DFT results

Formula & Space group & System & Functional & Computed E$_{g}$ (direct) [eV] & experimental value \\
\hline
RbBr & Fm-3m & on the lattice of KBr & GW (G₀W₀@PBE) & 7.233 & unstrained RbBr (NaCl structure, Fm-3m): band gap 7.51 eV \\
yttrium scandium gallium nitride (YScGaN$_{3}$) & P3m1, no. 156 & lattice fixed to that of YScInN$_{3}$ & GGA-PBEsol & 1.830 & - \\
zinc-blende AlP & - & at 8 GPa & GW (G₀W₀@LDA) & 4.600 & AlP (F-43m) at ambient pressure: smallest direct gap 3.6 eV (298 K, at zone centre) \\
yttrium indium nitride (Y$_{3}$InN$_{4}$) & R-3m, no. 166 & - & r²SCAN & 1.837 & - \\